According to DFT-r2SCAN, Sn3PtLa2 (Cm) has an absorptive part ε2 of the interband dielectric function averaged from 800 to 2500 nm of 42.
At the DFT-r2SCAN level, Co2Fe3Ti4 (P-3m1) shows an absorptive part ε2 of the interband dielectric function averaged from 800 to 2500 nm of 34.
According to DFT-r2SCAN, TiRhAu (Imm2) has an absorptive part ε2 of the interband dielectric function averaged from 800 to 2500 nm of 24.
At the DFT-r2SCAN level, Pd2BaGe (Cmcm) shows an absorptive part ε2 of the interband dielectric function averaged from 800 to 2500 nm of 20.
At the DFT-r2SCAN level, Y3Ru (Cmcm) shows an absorptive part ε2 of the interband dielectric function averaged from 800 to 2500 nm of 36.
At the DFT-r2SCAN level, Al4InAu3La2 (P-4m2) shows an absorptive part ε2 of the interband dielectric function averaged from 800 to 2500 nm of 25.
According to DFT-r2SCAN, Sn6Pd4Y (I-42m) has an absorptive part ε2 of the interband dielectric function averaged from 800 to 2500 nm of 37.
According to DFT-r2SCAN, SnIr4Si3 (Pm) has an absorptive part ε2 of the interband dielectric function averaged from 800 to 2500 nm of 14.
At the DFT-r2SCAN level, AuNb2Hf2 (I4/mmm) shows an absorptive part ε2 of the interband dielectric function averaged from 800 to 2500 nm of 49.
At the DFT-r2SCAN level, Sc4CBi2N (P-3m1) shows an absorptive part ε2 of the interband dielectric function averaged from 800 to 2500 nm of 31.
At the DFT-r2SCAN level, AgPd4Se (P2_1/m) shows an absorptive part ε2 of the interband dielectric function averaged from 800 to 2500 nm of 40.
At the DFT-r2SCAN level, SnPd4Mg (C2/m) shows an absorptive part ε2 of the interband dielectric function averaged from 800 to 2500 nm of 25.
According to DFT-r2SCAN, IrMgP (P2_1/c) has an absorptive part ε2 of the interband dielectric function averaged from 800 to 2500 nm of 22.
According to DFT-r2SCAN, PtZr2Ge2 (P4/mbm) has an absorptive part ε2 of the interband dielectric function averaged from 800 to 2500 nm of 32.
According to DFT-r2SCAN, Zr4InN3 (P6_3/mmc) has an absorptive part ε2 of the interband dielectric function averaged from 800 to 2500 nm of 48.
According to DFT-r2SCAN, EuMg2Si2 (I4/mmm) has an absorptive part ε2 of the interband dielectric function averaged from 800 to 2500 nm of 18.